* CaAs [P-62m, hexagonal]: HSE06 + SOC Seebeck coefficient S of the undoped material at room temperature -314 μV K⁻¹, Seebeck coefficient S of the undoped material at 600 K -229 μV K⁻¹, Seebeck coefficient S of the undoped material at 900 K -200 μV K⁻¹
* TaN [P-62m], dilute W solute: r²SCAN (remark: it replaces Ta; with a chemical potential of -1.69 eV for the replaced atom) E_sol relative to the pure solute element 0.31 eV
* Si4Ge3C [P-43m]: GFN1-xTB (tight binding) volume per atom 19.5 A^3/atom
* Sc2WN4 [Fddd, orthorhombic]: HSE ΔEf -1.20 eV per atom
* Fe3Co4Si [I4/mmm]: r²SCAN shear modulus G 121 GPa, Young modulus 305 GPa
* CuAg14Ge [Amm2, orthorhombic]: r²SCAN per-atom electron population of the occupied Ge(4p) states 3.2, DOS-weighted average of E − EF over occupied Ge 4p states -3.43 eV
* YCdSi [P-62m, hexagonal], on the lattice of YAgSi: GGA-PBEsol average nearest-neighbor distance 2.714 angstrom, mean distance d_avg of the 12 nearest atoms from the Cd site 2.999 angstrom
* MgRh2Sn [P4/mmm, tetragonal]: r²SCAN ratio of absorption cross-section to particle volume for a small sphere suspended in water at wavelengths of 400 to 700 nm 18 μm²/μm³, ratio of absorption cross-section to particle volume for a small sphere suspended in water at wavelengths of 700 to 1350 nm 6.1 μm²/μm³